Computed values

Within DFT (PBEsol), CsRbPbCl₆ [F4̄3m] is found to have a conventional cell volume (36 atoms) of 1096 Å³.